Calculations on Cs4SnSiSe6 (Cm) with r2SCAN+rVV10 yield an energy separation between the two highest valence bands of 0.01 eV.

With r²SCAN, we obtain for barium gadolinium tantalate (Fm-3m) an electron effective mass of 0.62 m0.

With r2SCAN+rVV10, we obtain for (CS2)(S12) (R-3m) a formation energy relative to the convex hull of 65 meV/atom, a cohesive energy per atom of 3.32 eV/atom and a density ρ of 2.01 g/cc.

Calculations on ScCoFeGe2(100) surface (I-4m2) (7.7 Å thick film) with r²SCAN (remark: doubtful) yield an electron work function of 4.43 eV.

Calculations on CsK2CuO2 (I4/mmm) with r²SCAN yield a magnitude of the K quadrupole coupling constant of 8.59 MHz, a position of the highest-frequency peak in the potassium NQR spectrum of 4.30 MHz, a Vzz(Cu) of -10.1 ×10²¹ V/m², a η of the EFG at Cu of 0.00, a magnitude of the Cu quadrupole coupling constant of 53.7 MHz and a position of the highest-frequency peak in the copper NQR spectrum of 26.9 MHz.

Calculations on Si-site P in CaAg2SiSe4 (I222) with r2SCAN+rVV10 with HSE06 band edges yield a ZPL energy for electron capture by the +1 charge state of 0.53 eV, a lattice relaxation energy for electron capture by the +1 charge state of 0.49 eV, a mean phonon energy of the q → q − 1 electron-capture transition with q = +1 of 18 meV, a Huang–Rhys factor (lower bound) for electron capture in the +1 charge state of 26.7 and a classical barrier height Eb for radiationless electron capture at defect charge +1 of 0.00 eV.

Calculations on TbYO2Te (P2_1/m) with HSE (remark: 4f levels left out) yield a calculated band gap of 2.66 eV.

With r²SCAN, we obtain for Sc5AgAl4 (P4/mmm) an orbital-resolved DOS at EF for Sc 3d (eV⁻¹ per Sc atom) of 0.89, an orbital-resolved DOS at EF for Ag 4d (eV⁻¹ per Ag atom) of 0.19 and an orbital-resolved DOS at EF for Al 3p (eV⁻¹ per Al atom) of 0.19.

Calculations on n-type conduction in Sn4GeTe4Se (R3m) with r2SCAN + spin-orbit coupling (remark: The undoped crystal's own electrons and holes change the coefficient by 10 μV/K or more up to 10¹⁸ per cm³ at 300 K, up to 10¹⁹ at 600 K and up to 10²⁰ at 900 K, and the second set's often at heavier doping and lower temperature too. Those values hang on the gap, and on giving electrons and holes the same relaxation time. r2SCAN usually makes a gap too narrow. HSE06 gives these bands a gap of 0.17 eV) yield a Seebeck coefficient at 900 K and a carrier concentration of 1e+19 cm⁻³ of -72 μV K⁻¹, a Seebeck coefficient at 900 K and a carrier concentration of 1e+20 cm⁻³ of -214 μV K⁻¹ and a Seebeck coefficient at 900 K and a carrier concentration of 1e+21 cm⁻³ of -120 μV K⁻¹.

Calculations on Ba2Cd2As3 (C2/m) with r2SCAN+rVV10 and r2SCAN yield a frequency ω of the strongest infrared-active mode of 154 cm-1, an intensity of the strongest infrared line of 368 km/mol, a total infrared intensity of 1628 km/mol and a highest polar LO phonon frequency of 192 cm-1.

With r²SCAN, we obtain for BaAu2Si2 (I4/mmm) a mean net atomic charge of Ba from Bader analysis of 1.28 e, a mean net atomic charge of Au from Bader analysis of -0.73 e and a mean net atomic charge of Si from Bader analysis of 0.09 e.

Calculations on Ni2Pd11Sb2 (C2/m) (u: 7.0, double counting: fixed, bands: r2scan, kelvin: 600) with r2SCAN+DMFT at 600 K with U = 7 eV and a fixed double counting yield a spectral weight on magnetic ions normalised to the total at the poorer edge of the DMFT energy gap, assigned 0 if there is no gap or a broad band sets it of 0.00 %.

Calculations on LiGeSbTe3 (P2_1/m) with HSE yield a magnetization M of 0.00 μB per atom.

Calculations on La3Cu2Zn3 (Cmcm) with r²SCAN yield a bulk modulus K of 52 GPa.

Calculations on Au6Ge2Bi (C2/m) with r²SCAN yield a magnitude of the Bi quadrupole coupling constant of 154 MHz and a position of the highest-frequency peak in the bismuth NQR spectrum of 25.6 MHz.

Calculations on Fm-3m Ni(100) on Pm-3m SrTiO3(100) with r2SCAN+rVV10 with HSE06 band edges (remark: this method failed a lab check: a barrier's change between two metals on one substrate) yield an electron barrier height of 0.333 eV and a hole barrier height of 3.00 eV.